Computed values

Crystal; Space group; Functional; Mean distance d_avg of the 6 nearest atoms from the Ca site [Å]
CaNb₂O₆; C2/m; r²SCAN; 2.383